DFT results

Crystal; Symmetry; Case; Theory; Remark; γ [mJ/(mol K²)]; measured
Co₄IrRh₂; C2/m, monoclinic; (100)-oriented surface, 8.5 Å thick film; PBEsol+DMFT; -; 81.55; -
Sc3Ru3BP2; P-62m; -; PBEsol+DMFT; -; 4.104; -
CNb₂Se₂; P3̄m1, trigonal; -; PBEsol+DMFT; -; 2.665; -
CrMnTa₂V₂; P4mm, tetragonal; -; PBEsol+DMFT; -; 14.586; -
GeRu₂SiY; I4mm, tetragonal; -; PBEsol+DMFT; -; 5.925; -
NbPtS₆Sn; P3m1, trigonal; at a pressure of 2 GPa; PBEsol+DMFT; -; 7.389; -
CoRu₃Sc₂; R3̄m, rhombohedral; +2% uniaxial deformation along [0001]; PBEsol+DMFT; -; 16.092; -
Co₂Ni₃Pt; P3m1, trigonal; -; PBEsol+DMFT; -; 115.26; -
FeB; P-6m2; -; PBEsol+DMFT; -; 2.662; FeB (Pnma): Sommerfeld coefficient = 10.33 mJ/(mol K²)
TiAgGa; P63/mmc; +1.5% biaxial strain in the (0001) plane; PBEsol+DMFT; -; 9.933; -
NbO₄Pb₂; I4/mmm, tetragonal; -; PBEsol+DMFT; -; 9.191; -
As₂CoLaNi; -; film, in (100) orientation,, t ≈ 8 Å, outermost La atoms replaced with Pr; PBEsol+DMFT; -; 21.585; -
CuPbRhTi; F4̄3m, cubic; -; PBEsol+DMFT; -; 4.076; -
CoNiRu₂; R3̄m, rhombohedral; (112̄0)-oriented surface, 3.9 Å thick film; PBEsol+DMFT; -; 42.00; -
NbSn₂; P6₄22, hexagonal; -; PBEsol+DMFT; -; 6.093; -
Ca₂Pt₃Rh; R3̄m, rhombohedral; +2.25% [11̄00]/[0001] shear strain; PBEsol+DMFT; -; 5.070; -
Fe₂MoTi₃; P4/mmm, tetragonal; -; PBEsol+DMFT; -; 11.022; -
Hf₃PdPtZr₃; R3, rhombohedral; SL with (m, n) = (1, 1); PBEsol+DMFT; -; 25.776; -
CrW₅; C2/m, monoclinic; -; PBEsol+DMFT; -; 7.920; -
WPd12; Im-3; -; PBEsol+DMFT; -; 10.98; -
Cu₂InNi; P4/mmm, tetragonal; -; PBEsol+DMFT; -; 5.576; -
Ti2W5; R-3m; -; PBEsol+DMFT; -; 13.902; -
paramontroseite O₂V; Pnma, orthorhombic; +1% biaxial strain parallel to (001); PBEsol+DMFT; -; 27.654; -
PtRu; P4/mmm, tetragonal; -; PBEsol+DMFT; -; 7.690; -
Cu5Co7; P3m1; -; PBEsol+DMFT; -; 148.2; -
AlCo₂Ta; Fm3̄m, cubic; -; PBEsol+DMFT; -; 19.160; -
AuBa₂CoN; P4/mmm, tetragonal; -0.5% biaxial strain parallel to (001); PBEsol+DMFT; -; 27.315; -
IrRhCu2; P4mm; -; PBEsol+DMFT; -; 9.560; -
Ti3Ag4; I4/mmm; -; PBEsol+DMFT; -; 22.176; -
CoLaZn₆; P4/mmm, tetragonal; -; PBEsol+DMFT; not the ground state; 20.696; -
Ni2Cu; C2/c; -; PBEsol+DMFT; -; 43.11; -
NbO₄Ru; Cmmm, orthorhombic; at the lattice parameters of NbGeO₄; PBEsol+DMFT; -; 27.930; -